Computed values

- Mg2Cr3VTe8 (space group R-3m): r2SCAN+rVV10 cell volume (hexagonal axes) 1166 Å³, number of formula units Z 3
- orthorhombic MgCdZn2O4 (magnesium cadmium zinc oxide) (space group Amm2): r2SCAN unit cell volume (16 atoms) 215.8 Å³
- tetragonal Cu9Ga13S24 (copper gallium sulfide) (space group P-4): HSE06+D3 unit-cell volume 871.2 Å³, number of atoms in the cell 46
- tetragonal VB (vanadium boride) (space group I41/amd): PET-OMAD-S (machine-learned potential) unit-cell volume (16 atoms) 141.6 Å³
- tetragonal Al2 As3 In4 Sb3 (space group P-4m2): PBEsol cell volume 353.8 Å³, number of atoms in the cell 12
- Zn2Si (space group Fm-3m): LDA unit cell volume 190.0 Å³, number of atoms in the cell 12, volume per atom 15.83 Å³
- rhombohedral Ba2 Se1 Te1 (space group R-3m): r2SCAN+rVV10 cell volume (hexagonal axes) 473.8 Å³, number of formula units Z 3, volume per atom 39.48 Å³
- tetragonal Al3 Cu1 P2 Se2 (space group P-4m2): HSE06 cell volume (Z = 1) 169.5 Å³
- beta-GeTe: PBE unit-cell volume (8 atoms) 216.8 Å³
- 3R-CuInO2: PBE volume of the unit cell (hexagonal axes) 172.6 Å³, number of atoms in the cell 12
- zinc-blende GaN (space group F-43m): PBEsol+D4 cell volume 89.47 Å³, number of atoms in the cell 8
- cubic Ag3BiO4 (silver bismuth oxide) (space group P-43m): optPBE-vdW cell volume V 143.9 Å³, number of atoms in the cell 8
- monoclinic C1 K4 O5 (space group P21): r2SCAN volume of the unit cell 339.2 Å³, number of atoms in the cell 20
- trigonal intermetallic TaWCo (space group P3m1): PBE cell volume (3 atoms) 45.95 Å³, volume per atom 15.32 Å³
- rhombohedral CsCeS2 (cesium cerium sulfide) (space group R-3m): PBEsol conventional cell volume (hexagonal axes, 12 atoms) 360.2 Å³, volume per atom 30.02 Å³
- tetragonal B3 N2 P1 (space group I-4m2): r2SCAN volume of the unit cell (12 atoms) 92.00 Å³
- trigonal Ni3Ga5Ge (nickel gallium germanide) (space group P3m1): r2SCAN unit-cell volume 133.5 Å³, number of atoms in the cell 9
- tetragonal intermetallic LaHfRh2 (space group P4/mmm): r2SCAN unit cell volume 79.24 Å³, number of atoms in the cell 4
- tetragonal intermetallic PuOs2Sn2 (space group I4/mmm): PBEsol cell volume V 208.6 Å³, number of atoms in the cell 10, volume per atom 20.86 Å³
- tetragonal SrFe2SnO6 (strontium iron tin oxide) (space group P4/mmm): PBE cell volume (10 atoms) 113.5 Å³
- rhombohedral Ge1 Sc4 Te3 (space group R-3m): r2SCAN+rVV10 unit cell volume (hexagonal axes, Z = 3) 580.1 Å³
- tetragonal YFeB (yttrium iron boride) (space group P4/nmm): PBEsol unit cell volume 93.33 Å³, number of formula units Z 2, volume per atom 15.56 Å³
- trigonal Cl6 Pb1 Si1 (space group P312): MACE-MPA-0+D3(BJ) (machine-learned potential) volume of the unit cell 245.0 Å³, number of atoms in the cell 8, volume per atom 30.63 Å³
- trigonal AuNiSb2 (gold nickel antimonide) (space group P-3m1): r2SCAN volume of the conventional unit cell 81.44 Å³, number of formula units Z 1